First-principles data

compound, space group, functional, remark, result
ZrSi3Ge4, No. 160, PET-OMAD-S (machine-learned potential), -, unit-cell volume (hexagonal axes) 542.9 Å³; number of atoms in the cell 24; volume per atom 22.62 Å³
HfRbAsS, No. 59, r²SCAN, -, unit-cell volume (Z = 2) 245.3 Å³
Sc2In2AlN5, Imm2, GGA-PBE, -, unit-cell volume (20 atoms) 232.1 Å³
CdZnPtRh, No. 47, HSE, -, unit-cell volume (4 atoms) 61.30 Å³
AuCd4, I4/mmm, HSE12s, doubtful: it relaxed to a cell whose proportions differ from the given one's by over 8%, unit-cell volume (Z = 2) 210.6 Å³; volume per atom 21.06 Å³
PtNb, No. 51, r2SCAN+D3(BJ), -, unit-cell volume (4 atoms) 63.95 Å³
CdHgSeTe, No. 42, SOGGA, -, unit-cell volume 1985 Å³; number of atoms in the cell 64; volume per atom 31.01 Å³
MgAl2HfO6, I-42m, GGA-PBEsol, -, unit-cell volume (20 atoms) 186.6 Å³
TaTe4I, No. 2, r2SCAN+D4, -, unit-cell volume (12 atoms) 399.4 Å³; volume per atom 33.28 Å³
CuNb2Ge, No. 123, r²SCAN, -, unit-cell volume 62.26 Å³; number of formula units Z 1
C15b Ni4MgCa, -, HSE, -, unit-cell volume (24 atoms) 337.6 Å³
In4PAs3, Amm2, GGA-PBEsol, -, unit-cell volume 440.4 Å³; number of atoms in the cell 16
β-FeSO4, -, LDA, -, unit-cell volume 262.6 Å³; number of formula units Z 4
CoB2O4, No. 122, r2SCAN+U, -, unit-cell volume (28 atoms) 216.7 Å³
Au2Ag2Np, No. 12, r²SCAN, -, unit-cell volume (10 atoms) 204.7 Å³; volume per atom 20.47 Å³
CoNaGeO4, No. 10, r²SCAN, -, unit-cell volume 76.16 Å³; number of atoms in the cell 7
MgSb, Pbca, LDA, -, unit-cell volume 437.0 Å³; number of formula units Z 8; volume per atom 27.31 Å³
RbKAgSb, Ama2, vdW-DF-cx, -, unit-cell volume (Z = 4) 561.4 Å³
HgSrS2, No. 141, r²SCAN, -, unit-cell volume (Z = 4) 401.8 Å³
MoWO6, No. 11, r2SCAN+rVV10, -, unit-cell volume 196.5 Å³; number of formula units Z 2
SnCdCu2S4, No. 31, r²SCAN, -, unit-cell volume (Z = 2) 338.9 Å³; volume per atom 21.18 Å³
Ru3PdGeSi3, No. 6, SevenNet-l3i5 (machine-learned potential), -, unit-cell volume 114.5 Å³; number of atoms in the cell 8
CaLa, P-6m2, GGA-PBEsol, -, unit-cell volume (2 atoms) 73.54 Å³
AlB2-type NbB2, -, r²SCAN, -, unit-cell volume (3 atoms) 27.69 Å³
Ge4SSe7, No. 5, r²SCAN, -, unit-cell volume 665.3 Å³; number of atoms in the cell 24; volume per atom 27.72 Å³
Cu3Fe2Ta, No. 191, GGA-PBEsol, -, unit-cell volume 75.84 Å³; number of atoms in the cell 6
VMnO4, No. 31, PET-OMat-S (machine-learned potential), -, unit-cell volume (Z = 2) 132.1 Å³; volume per atom 11.01 Å³
AuAgMg, No. 63, r²SCAN, -, unit-cell volume (12 atoms) 208.0 Å³
beta-YSF, -, r²SCAN, -, unit-cell volume 237.2 Å³; number of formula units Z 4
Li3Ni4Sn2, P-3m1, r²SCAN, -, unit-cell volume (Z = 1) 119.0 Å³
GaInAsSb, No. 8, GGA-PBEsol, -, unit-cell volume 453.8 Å³; number of formula units Z 4; volume per atom 28.36 Å³
3C-SiC, F-43m, LDA, -, unit-cell volume 81.11 Å³; number of atoms in the cell 8; volume per atom 10.14 Å³